According to DFT-r2SCAN, Ca2CuAu in P21/m has an imaginary part of the interband dielectric function at 0.5 eV of 40, an imaginary part of the interband dielectric function at 0.75 eV of 36, an imaginary part of the interband dielectric function at 1 eV of 27, an imaginary part of the interband dielectric function at 1.25 eV of 16, an imaginary part of the interband dielectric function at 1.5 eV of 13 and an imaginary part of the interband dielectric function at 2 eV of 11.

At the r²SCAN with HSE06 band edges level, interstitial Si in Hf3SiO8 in I-42m (in the growth that favours it most) shows an E_form at the VBM (q = -2) of 16.23 eV, an E_form at the VBM (q = -3) of 22.32 eV and an E_form at the VBM (q = -4) of 28.87 eV.

According to DFT-PBEsol, RhIn2 in Fm-3m has a lowest zone-centre optic mode frequency (negative when imaginary) of 144.2 cm^-1, an EPC constant λ of 0.332 and an electron MFP at 300 K of 12.65 nm.

According to r²SCAN+rVV10 with HSE06 band edges, a film of RbAu(110) on BaSe3(100) has a valence band step from BaSe3 to RbAu of 0.543 eV and a conduction band step from BaSe3 to RbAu of -1.13 eV.